Simulation summary

Within r²SCAN, La2AgZn2 (P4/mbm, #127) is found to have a real part ε1 of the complex permittivity for 633 nm light of -11 and an ε2 at 633 nm of 18.
Within r²SCAN, Ce6Pd6P17 (I-43m, #217) is found to have a real part ε1 of the complex permittivity for 633 nm light of 16 and an ε2 at 633 nm of 15.
BaCuIn2Sn (I4mm, #107) was studied in r²SCAN, where its real part ε1 of the complex permittivity for 633 nm light equals 0.66 and its ε2 at 633 nm equals 27.
Within r²SCAN, V3CP (Cmcm, #63) is found to have a real part ε1 of the complex permittivity for 633 nm light of -2.7 and an ε2 at 633 nm of 25.
NiTiS2 (Pnma) was studied in r²SCAN, where its real part ε1 of the complex permittivity for 633 nm light equals 4.5 and its ε2 at 633 nm equals 15.
Within r²SCAN+rVV10, Y4SiPTe2 (P2/m, #10) is found to have a real part ε1 of the complex permittivity for 633 nm light of 6.9 and an ε2 at 633 nm of 9.3.
Within r²SCAN, Rh6Ir2Cu (C2/m, #12) is found to have a real part ε1 of the complex permittivity for 633 nm light of -34 and an ε2 at 633 nm of 34.
Pd3Ag2Sb2 (R-3m, #166) was studied in r²SCAN, where its real part ε1 of the complex permittivity for 633 nm light equals -5.5 and its ε2 at 633 nm equals 18.
Within r²SCAN, Y2CuAu3Ga4 (P-4m2, #115) is found to have a real part ε1 of the complex permittivity for 633 nm light of -6.8 and an ε2 at 633 nm of 14.
Within r²SCAN, Ti2TaB6 (P6/mmm, #191) is found to have a real part ε1 of the complex permittivity for 633 nm light of 0.42 and an ε2 at 633 nm of 19.
Within r²SCAN, LaMgPt4Al2 (R-3m, #166) is found to have a real part ε1 of the complex permittivity for 633 nm light of -13 and an ε2 at 633 nm of 21.
YNi2Cu3 (P6/mmm, #191) was studied in r²SCAN, where its real part ε1 of the complex permittivity for 633 nm light equals -4.0 and its ε2 at 633 nm equals 17.